Calculated properties

r2SCAN meta-GGA run on AgTi deposited on amorphous zirconia (remark: a learned potential made the glass; this method failed a lab check: effective work function on HfO₂) finished: eWF = 3.826 eV
r²SCAN with spin–orbit coupling run on NiP [Pbca] (remark: The undoped crystal's own electrons and holes change the coefficient by 10 μV/K or more up to 10²¹ per cm³ at 300 K, up to 10²¹ at 600 K and up to 10²¹ at 900 K, and the second set's often at heavier doping and lower temperature too. Those values, of which some even have their sign reversed, hang on the overlap, and on giving electrons and holes the same relaxation time. r2SCAN can close a real gap. HSE06 gives these bands no gap) finished: relaxation-time-normalized electrical conductivity of the undoped crystal at 300 K = 130 ×10¹⁸ per Ω m s, relaxation-time-normalized electrical conductivity of the undoped crystal at 600 K = 140 ×10¹⁸ per Ω m s, relaxation-time-normalized electrical conductivity of the undoped crystal at 900 K = 140 ×10¹⁸ per Ω m s
r2SCAN meta-GGA run on Zn2Hg4Se5Te [P3m1] finished: frequency of the lowest Γ-point optical mode (negative values denote imaginary frequencies) = 16.34 cm-1
r²SCAN+rVV10 run on sodium oxide (Na2O) [P6_3mc] (remark: doubtful: it includes the strain energy of another functional's geometry) finished: total energy with respect to the R-3m structure = 0.94 meV atom⁻¹
r2SCAN meta-GGA run on Nb2RuIr [P4/mmm] finished: color coordinate L* = 82, CIELAB a* = -2, CIELAB b* (+ yellow, − blue) = -1, C* = 2
HSEsol run on rock-salt strontium telluride finished: heat of formation = -1.97 eV/atom
AM05 run on Zr4Ta2SiC4 [C2/m] (remark: doubtful: it includes the strain energy of another functional's geometry) finished: formation energy referenced to the C2/m phases of Zr4Ta2C5 and Zr4Ta2Si5 = 162.2 meV atom⁻¹
r2SCAN meta-GGA run on NiCo5S8 [F-43m] finished: vibrational contribution to the free energy at 50 K = 49 meV atom⁻¹, vibrational contribution to the free energy at 100 K = 48 meV atom⁻¹, vibrational contribution to the free energy at 200 K = 38 meV atom⁻¹, vibrational contribution to the free energy at 298 K = 19 meV atom⁻¹, vibrational contribution to the free energy at 600 K = -79 meV atom⁻¹, vibrational contribution to the free energy at 1000 K = -267 meV atom⁻¹